Calculated properties

Task: estimate the PBEsol result for Al₃Cu₂PtRh₂ (Cmm2, No. 35).
Answer: elastic Debye temperature 351.5 K